Calculations on Mg3Cu4Al2 (C2/m, monoclinic) with r²SCAN yield a σ_abs/V for a small spherical nanoparticle in water at λ = 400–700 nm of 13 μm²/μm³ and a σ_abs/V for a small spherical nanoparticle in water at λ = 700–1350 nm of 3.3 μm²/μm³.
With AFQMC on cohesion (with the RPA's size correction), we obtain for HgBeTe2 (P42/m, tetragonal) an AFQMC cohesive energy of 2.42 eV per atom and a correlation fraction of the cohesive energy (E_coh^corr/E_coh) of 47 %.
With r2SCAN+rVV10, we obtain for the (001) surface of NbV3O10 (P-4m2) (ending in 2 O over 3 O) a vertical relaxation of surface oxygen (negative towards the centre of the slab) of 0.06 Å.
With LDA, we obtain for Cu2ZnBr4 (P-42m, tetragonal) a ΔE_f of -0.75 eV per atom.
Calculations on YZn3N3 (P63/mmc, hexagonal) with r²SCAN yield an electronic dielectric constant of 7.42, an ε_ionic of 13.7, a refractive index n of 2.72, a double refraction of 0.044, a sub-gap reflectivity R of 0.214 and an electronic part of the polarisability (α_el) of 14.0 Å³ per formula unit.
Calculations on HfFeRuGa (I-4m2, tetragonal) with r²SCAN yield a Fermi-level DOS including spin-orbit effects of 0.18 per eV per atom.
With r2SCAN+rVV10, we obtain for C16H13AuCl4N2 (Pc, monoclinic) a ΔE_hull of 220 meV/atom, an E_coh of 4.90 eV per atom, a mass per unit volume of 2.22 g/cm3 and a SOC-corrected formation energy of -0.115 eV per atom.
With GFN1-xTB (tight binding), we obtain for BeTe (F-43m, cubic) (uniaxially strained by +1% along [001], zero transverse strain) a strain energy per atom of 0.954 meV/atom and a σ (uniaxial, tension positive) of 1.410 GPa.